First-principles data

r2SCAN, static, by perturbation theory gives Cs₂Se₃ in #44 a powder-averaged static d of 42.49 pm/V and a largest static d for like polarisations of 99.50 pm/V.